First-principles data

compound	space group	system	method	remark	result
BaCaSn	P4/nmm	calculated at 600 K	r²SCAN	-	frequency below which phonons contribute 50% of κ$_L$ 46 cm⁻¹; frequency below which phonons contribute 90% of κ$_L$ 165 cm⁻¹
BrF$_2$Hg	P2$_1$/c	-	r²SCAN	-	bulk modulus 10 GPa
Ho2O2S	P-3m1	-	r²SCAN	-	Raman shift of the strongest line 107 cm⁻¹; ⟨ε$_∞$⟩ 4.75
Al$_2$CrIr$_2$MnTi$_2$	P$\bar{4}$m2	-	r²SCAN	-	magnitude of e²qQ/h at the Cr site 5.92 MHz; highest-frequency Cr NQR line 2.96 MHz; manganese electric field gradient (V$_{zz}$) -1.44 ×10²¹ V/m²; Mn-site field-gradient asymmetry parameter 0.10; magnitude of e²qQ/h at the Mn site 11.5 MHz; highest-frequency Mn NQR line 3.45 MHz
Rb$_2$U$_2$O$_7$ (rubidium diuranate)	P2$_1$/c	-	r²SCAN	-	effective hole mass along a direction tilted 2° from the normal to the b–c plane 2.7 m0; hole effective mass m$_h$* at 2° from [001] 4.0 m0; m$_h$* along b 4.8 m0
O$_{12}$Sm$_6$Tc	R$\bar{3}$	-	r2SCAN shifted to the HSE06 gap	4f levels left out	calculated absorption threshold measured from the band-gap energy 0.07 eV; optical absorption edge at 10 μm⁻¹ (direct transitions only) 3.13 eV; direct absorption coefficient at 589 nm 0.00 per μm; theoretical maximum power conversion efficiency of a 0.5 μm thick solar cell from direct absorption 13.6 %
C$_{11}$H$_{12}$OS$_2$	P$\bar{1}$	-	r2SCAN+rVV10	-	enthalpy of formation -0.1 eV atom⁻¹
ordered MgSnAs$_{1.5}$P$_{0.5}$	C2	phosphorus vacancy defect	r2SCAN+rVV10 with HSE06 band edges	-	photoluminescence linewidth at 300 K for recombination of a valence-band hole with the defect in charge state -1 0.24 eV
S$_4$Sc$_3$	R3m	-	r2SCAN, from the optical spectrum	-	free-carrier plasma frequency ω$_p$ 2.58 eV
EuO$_6$PdSb	P$\bar{3}$1c	121Sb nuclear gamma resonance (NGR) spectrum	r²SCAN	-	Sb IS vs. InSb 7.38 mm/s; Sb quadrupole interaction eQV_zz -2.28 mm/s; antimony electric field gradient (V$_{zz}$) 5.19 ×10²¹ V/m²; Sb-site field-gradient asymmetry parameter 0.09
H$_4$NO$_7$V$_3$	P$\bar{1}$	-	r2SCAN+U+rVV10	-	in-plane electron effective mass 4.9 m0; m$_e$* (DOS) 8.6 m0; electron effective density of states (Nc) at 300 K 6.3e+20 cm^-3; energy of the next same-spin conduction band above the lowest conduction band 0.00 eV; separation between the spin-up and spin-down conduction band minima 0.26 eV; m$_h$* 6.3 m0
LaSc2In3	P4/mmm	-	LDA	doubtful: it includes the strain energy of another functional's geometry	enthalpy of formation -0.5 eV atom⁻¹
PtSSe/MoS$_2$ vdW heterojunction	-	-	HSE06 with r2SCAN's spin-orbit shift	-	calculated band gap of MoS$_2$ 2.07 eV; calculated band gap of PtSSe 2.11 eV
HfO2	Pca21	Ta on Hf's site next to interstitial H	r²SCAN	-	binding energy E$_b$ for Ta$_{Hf}$ (q = +1) + H$_{i}$ (q = +1) → (Ta$_{Hf}$-H$_{i}$) (q = +2) (isolated defects minus complex) -0.14 eV; binding energy E$_b$ for Ta$_{Hf}$ (q = +1) + H$_{i}$ (q = -1) → (Ta$_{Hf}$-H$_{i}$) (q = 0) (isolated defects minus complex) 0.43 eV; binding energy E$_b$ for Ta$_{Hf}$ (q = 0) + H$_{i}$ (q = -1) → (Ta$_{Hf}$-H$_{i}$) (q = -1) (isolated defects minus complex) 0.31 eV; binding energy E$_b$ for Ta$_{Hf}$ (q = -1) + H$_{i}$ (q = -1) → (Ta$_{Hf}$-H$_{i}$) (q = -2) (isolated defects minus complex) 0.34 eV; binding energy E$_b$ for Ta$_{Hf}$ (q = -2) + H$_{i}$ (q = -1) → (Ta$_{Hf}$-H$_{i}$) (q = -3) (isolated defects minus complex) 0.47 eV
Ag$_2$AsCuO$_4$	P1	nitrogen dopant on an oxygen site, 1a site, fractional coordinates 0.09, 0.26, 0.26, growth limit where the defect forms most readily	r2SCAN with HSE06 band edges	-	defect formation energy at mid-gap 3.47 eV
Br$_6$Ca$_2$Ce	C2/m	-	r2SCAN+rVV10	-	average QTAIM charge of Ca 1.55 e; average QTAIM charge of Ce 1.56 e; average QTAIM charge of Br -0.78 e
MnPd11	Immm	-	r²SCAN	-	bulk modulus 177 GPa
Cr4GeSe8	F-43m	neutral Ge-on-Se antisite (3-fold site), 26-atom cell, from the pure elements	LDA	doubtful: it includes the strain energy of another functional's geometry	formation enthalpy 2.3 eV
ordered Al$_{0.5}$In$_{1.5}$O$_3$	Cm	-	MACE-MPA-0 (machine-learned potential)	-	enthalpy of formation -1.9 eV atom⁻¹
Ga$_2$InSn	P4/mmm	-	r²SCAN	-	C$_{11}$ 60.2 GPa; C$_{12}$ 54.7 GPa; C$_{13}$ 40.8 GPa; C$_{33}$ 64.5 GPa; C$_{44}$ 12.7 GPa; C$_{66}$ 3.7 GPa
Ir$_2$NiTa	P4/mmm	-	r2SCAN + SOC	-	spin magnetisation 0.14 T
AuCoGe$_2$	R$\bar{3}$m	-	r2SCAN + SOC	-	orbital contribution to the Co magnetic moment with spins oriented along the c axis 0.042 Bohr magnetons
ZnSnAs$_2$ (zinc tin arsenide)	R3m	-	r2SCAN + SOC	The undoped crystal's own electrons and holes change the coefficient by 10 μV/K or more up to 10¹⁹ per cm³ at 300 K, up to 10²⁰ at 600 K and up to 10²⁰ at 900 K, and the second set's often at heavier doping and lower temperature too. Those values, of which some even have their sign reversed, hang on the gap, and on giving electrons and holes the same relaxation time. r2SCAN usually makes a gap too narrow. HSE06 gives these bands a gap of 0.04 eV	undoped electrical conductivity over relaxation time along the a axis at 300 K 1.2 ×10¹⁸ per Ω m s; undoped electrical conductivity over relaxation time along the a axis at 600 K 5.1 ×10¹⁸ per Ω m s; undoped electrical conductivity over relaxation time along the a axis at 900 K 11 ×10¹⁸ per Ω m s; ratio of c-axis electrical conductivity to relaxation time at 300 K without doping 0.84 ×10¹⁸ per Ω m s; ratio of c-axis electrical conductivity to relaxation time at 600 K without doping 3.8 ×10¹⁸ per Ω m s; ratio of c-axis electrical conductivity to relaxation time at 900 K without doping 8.2 ×10¹⁸ per Ω m s
Cr$_2$O$_8$Sr$_3$Y	P1	-	r2SCAN+U shifted to the HSE06 gap	-	n$_∞$ 2.17; optical permittivity ε$_{opt}$ 4.72; refractive index at a wavelength of 589 nm 3.08; optical anisotropy Δn in the long-wavelength limit 0.374; birefringence Δn at 589 nm 2.284; optical absorption edge at 1 μm⁻¹ (direct transitions only) 2.09 eV